Q: What does harmonic phonons (r²SCAN+U, with PBEsol+U's Born charges) give for CaCu3Sn4O12 [Im-3]?
A: The S_vib (298 K, r2SCAN+U) is 392 J/(mol K), the phonon heat capacity at 298 K in the harmonic approximation (r2SCAN+U) is 384 J/(mol K), the wavenumber of the softest cell-doubling mode from r²SCAN+U (negative when imaginary) is 83 1/cm, the ω_upper/ω_lower of the lowest-lying phonon gap (r2SCAN+U, 1 if none) is 1.06, the r2SCAN+U maximum zone-center phonon frequency without the nonanalytic correction is 696 1/cm and the largest imaginary phonon frequency (r2SCAN+U, reported as negative, 0 if none) is 0 1/cm.